Crystal & Space group & Functional & Number of electrons in occupied 5p states per Ba atom & Band center ε_5p − EF of occupied Ba states [eV] & Number of electrons in occupied 5d states per Pt atom & Band center ε_5d − EF of occupied Pt states [eV] & Number of electrons in occupied 5s states per In atom & Band center ε_5s − EF of occupied In states [eV] \\
\hline
Ba₂Pt₄InGa₃ & No. 115 & r2SCAN & 5.9 & -13.33 & 9.1 & -3.22 & 1.3 & -5.63 \\